Computed values

We ran HSE06 on Sr2ZnCoO4 (space group P3121) and found that its cell volume (24 atoms) is 366.0 Å³.
We ran MACE-MPA-0 (machine-learned potential) on BaLaHf2O5 (space group P4/mmm) and found that its cell volume is 137.4 Å³, its number of formula units Z is 1 and its volume per atom is 15.27 Å³.
When Ba4Ge3O10 (space group I4/mmm) is calculated with HSE06, the cell volume is 443.9 Å³ and the number of atoms in the cell is 34.
When Ba2GeO4 (space group P2_1/c) is calculated with r2SCAN, the cell volume (Z = 4) is 477.1 Å³.
When As2Se3 (space group C2/m) is calculated with CHGNet 0.3.0+D3(BJ) (machine-learned potential) (remark: doubtful: it relaxed to a cell whose proportions differ from the given one's by over 8%), the cell volume (Z = 4) is 455.7 Å³ and the volume per atom is 22.78 Å³.
When W2S3 (space group P2_1/m) is calculated with r2SCAN, the cell volume (10 atoms) is 166.7 Å³ and the volume per atom is 16.67 Å³.
We ran PET-OMAD-S (machine-learned potential) on LaRu2B2 (space group I4/mmm) and found that its cell volume (10 atoms) is 153.7 Å³.
When Ca2CdSi (space group Fm-3m) is calculated with PET-OMAD-S (machine-learned potential), the cell volume (Z = 4) is 386.8 Å³.